DFT results

r²SCAN predicts that Sc₂Si₂O₇ [P2₁/m] has a κ_L along the highest-κ direction at 300 K (r2SCAN, BTE) of 5.10 W m⁻¹ K⁻¹.

r²SCAN predicts that Zn₄LaBa₃ [P4/mmm] has a net magnetic moment μ of 0.03 Bohr magnetons per atom.

r2SCAN+U gives the (101̄1) face of InMnO₃ [P6₃/mmc] (terminated by a half layer of In, with 2 O beneath) a displacement of surface indium atoms away from the middle of the slab of -0.51 Å.

r²SCAN predicts that Y₂LiCsO₄ [Cmcm] has a conduction-band density-of-states effective mass of 0.78 m₀, a conduction-band effective DOS at 300 K of 1.7e+19 per cm³, an energy separation to the next conduction band of 0.21 eV, a hole eff. mass of 5.5 m₀, a hole DOS effective mass of 13 m₀ and a 300 K effective density of valence-band states N_V of 1.1e+21 per cm³.

HSE predicts that Al₂MgGe₄As₂Te₂ [P3̄m1] has a theoretical electronic band gap of 0.00 eV.

OFR2 gives In2AgAu3Sn3 [P3m1] (+2.25% shear strain between [11-20] and [0001]) an elastic strain energy of 0.333 meV atom⁻¹ and a shear stress σ_s of 0.256 GPa.

r²SCAN gives Nb₂Bi₅O₁₂ [C2/m] a zz component of the Nb electric-field-gradient tensor in its principal axis system of -6.58 ×10²¹ V/m², a Nb-site field-gradient asymmetry parameter of 0.42, an absolute value of the nuclear quadrupole coupling constant of niobium of 50.9 MHz and a highest NQR transition frequency for Nb of 8.36 MHz.

r²SCAN gives CsVO₉S₂ [P2₁/c] an E_above_hull of 0.0 meV atom⁻¹, a cohesive energy of 4.70 eV atom⁻¹ and a crystallographic density D_x of 3.18 g/cc.

r²SCAN gives Al₃Ni₂CoHf₃ [P6̄2m] an E_f of -0.60 eV atom⁻¹.

r²SCAN predicts that Pt₂Nb [Immm] has a wavelength of the dip in R(λ) of 560 nm and a reflectivity at the dip wavelength of 52 %.

HSE gives SnAu₂BaS₄ [Pban] a theoretical electronic band gap of 2.45 eV.

r2SCAN+rVV10 shifted to the HSE06 gap predicts that ThCaTl₂Te₄ [P2/m] has a theoretical absorption threshold measured from the band-gap energy of 1.13 eV, a direct absorption onset at α = 10 μm⁻¹ of 2.68 eV, a direct contribution to the absorption coefficient at 589 nm of 0.54 per μm and a η_max of an ideal 0.5 μm thick solar cell (direct transitions only) of 8.3 %.